First-principles data

formula	space group	theory	remark	result
Mn5O8	#212	r2SCAN+U	-	unit cell volume 578.2 Å³; number of atoms in the cell 52
BePbPAs	#24	PET-OMAD-S (machine-learned potential)	-	unit cell volume (Z = 4) 346.0 Å³
La2Sc2Ge2C	#139	PET-OMAD-S (machine-learned potential)	-	unit cell volume (14 atoms) 314.8 Å³
Li2GeTe3	Imm2	LDA	-	unit cell volume (Z = 2) 339.2 Å³
Sr3FeRuO8	R3m	r²SCAN	doubtful	unit cell volume (hexagonal axes) 554.6 Å³; number of atoms in the cell 39; volume per atom 14.22 Å³
RuCu2Al4	#139	GGA-PBEsol	-	unit cell volume 201.4 Å³; number of formula units Z 2
BaSnRuO5	P-6m2	r²SCAN	-	unit cell volume 843.5 Å³; number of formula units Z 8
SrLa3ZnGa5	Amm2	r²SCAN	-	unit cell volume (20 atoms) 523.2 Å³; volume per atom 26.16 Å³
MgZn2O3	#146	revTPSS	-	unit cell volume (hexagonal axes) 430.8 Å³; number of formula units Z 6; volume per atom 11.97 Å³
La3Pt2AuIn3	P-62m	r²SCAN	-	unit cell volume 219.7 Å³; number of formula units Z 1
InGaAlSb3	Imm2	GGA-PBEsol	-	unit cell volume 367.2 Å³; number of formula units Z 2
Pd6AgGe	#123	r²SCAN	-	unit cell volume 121.0 Å³; number of atoms in the cell 8
PrBi2AuO4	#123	r²SCAN	-	unit cell volume 141.8 Å³; number of atoms in the cell 8
Ni7Ge3Si	P-6m2	SevenNet-l3i5 (machine-learned potential)	-	unit cell volume 133.7 Å³; number of atoms in the cell 11
BaY2F8	#12	r²SCAN	-	unit cell volume (Z = 2) 308.2 Å³
Al3As2Sb	Imm2	PET-OMAD-S (machine-learned potential)	-	unit cell volume 297.7 Å³; number of formula units Z 2; volume per atom 24.81 Å³
Y2B3C5	#26	GGA-PBE	-	unit cell volume 205.6 Å³; number of atoms in the cell 20; volume per atom 10.28 Å³
AgZr4InC2	#187	HSEsol	-	unit cell volume 139.2 Å³; number of atoms in the cell 8
RuZn16Ge8Si7As32	#81	r2SCANh	-	unit cell volume 1402 Å³; number of atoms in the cell 64
BaPdAu2	R-3m	GGA-PBEsol	-	unit cell volume (hexagonal axes, Z = 3) 297.6 Å³; volume per atom 24.80 Å³
InAl3P3As	Pm	LDA	-	unit cell volume 173.5 Å³; number of formula units Z 1
LiInCo4Se8	#216	RPBE+U	-	unit cell volume (Z = 4) 1161 Å³
Mn8Cr	#139	PET-OMat-S (machine-learned potential)	-	unit cell volume 202.1 Å³; number of atoms in the cell 18; volume per atom 11.23 Å³
PbNbS3	#28	r²SCAN	-	unit cell volume (20 atoms) 470.6 Å³